First-principles data

Crystal; Symmetry; Method; Volume of the conventional unit cell [Å³]; Number of formula units Z
BaCaTiNbO6; P4mm, no. 99; PBE; 130.4; 1
Li2MgBr2Cl2; Cmmm, no. 65; PBEsol; 292.5; 2